Computed values

According to r2SCAN+U, Ag2CuRhO4 [P2/m] has a hull distance of 0.0 meV per atom, a DOS(EF) of 0.35 per eV per atom, a bare electronic specific heat coefficient γ of 6.56 mJ/(mol K²) and a volumetric mass density of 7.37 g/cc.